At the r²SCAN level, rhombohedral PbSnSSe (R3m, No. 160) (-2% biaxial strain in the (0001) plane) shows a lattice constant a of 4.155 Å, a density of 6.867 g/cm³ and a strain normal to the (0001) plane of 2.032 %. At the r²SCAN level, the 193Ir Mössbauer spectrum of tetragonal MgIr2Sn (P4/mmm, No. 123) shows an isomer shift against Ir metal (Ir) of -1.06 mm/s. According to r²SCAN, tetragonal Sr2Cu2TeSeF2 (P4mm, No. 99) has a highest polar longitudinal frequency of 367 cm-1. According to r²SCAN, tetragonal Zr2Sn (P4/nmm, No. 129) has a states at the Fermi level of 0.60 per eV per atom. According to r²SCAN, orthorhombic Y2Al3Ge (Pmm2, No. 25) has an interband ε2 (3 eV) of 15 and an interband ε2 (5 eV) of 8.0. According to r²SCAN+rVV10, amorphous Si78Zr22 oxynitride with 76% N (remark: a learned potential made the glass) has a Cahill-Pohl minimum thermal conductivity at 300 K of 1.4 W/(m K), a Cahill-Pohl minimum thermal conductivity at high temperature of 1.9 W/(m K), a longitudinal speed of sound of 8.19 km/s and a transverse speed of sound of 4.60 km/s. According to r²SCAN, triclinic K4PoO4 (P-1, No. 2) has an electrons per atom (filled shells, K 3p) of 6.0, a band centre from the valence band top (filled shells, K 3p) of -13.19 eV, an electrons per atom (filled shells, Po 6p) of 2.0, a band centre from the valence band top (filled shells, Po 6p) of -4.12 eV, an electrons per atom (filled shells, O 2p) of 5.1 and a band centre from the valence band top (filled shells, O 2p) of -1.85 eV. According to PBEsol, rhombohedral BaMgTe2 (R3m, No. 160) has an elastic Debye temperature of 199.3 K. According to r²SCAN+rVV10, triclinic NaMg2(SO3)2(OH)·H2O (P-1, No. 2) has a mean phonon frequency (Na) of 158 cm-1, a mean phonon frequency (Mg) of 323 cm-1, a mean phonon frequency (H) of 1713 cm-1, a mean phonon frequency (S) of 512 cm-1 and a mean phonon frequency (O) of 458 cm-1. At the r²SCAN+rVV10 level, cubic PdSnBi (F-43m, No. 216) shows a states at the Fermi level per eV per atom of its element (Pd 4d) of 0.28, a states at the Fermi level per eV per atom of its element (Sn 5s) of 0.17, a states at the Fermi level per eV per atom of its element (Sn 5p) of 0.66, a states at the Fermi level per eV per atom of its element (Bi 6s) of 0.13 and a states at the Fermi level per eV per atom of its element (Bi 6p) of 0.56. According to r²SCAN+rVV10 with HSE06 band edges, SnO2(100) covered by cubic GeTe(100) has a valence offset (film less substrate) of 3.79 eV and a conduction offset (film less substrate) of 1.21 eV. According to r²SCAN+rVV10, Al(111) on MgF2(100) (rutile structure) (remark: this method failed a lab check: a work of adhesion's change between two substrates) has a work of separation of 0.230 J/m², a work of adhesion (at most twice the metal's surface energy) of 0.230 J/m² and a contact angle of 141 degrees.